DFT results

[HSE06] AlNS2Cl6 in No. 11: computed least direct gap = 2.83 eV, computed band gap with spin-orbit coupling = 2.82 eV
[HSE06] NdCu3Fe4O12 in Im-3 (remark: 4f levels left out): computed least direct gap = 2.11 eV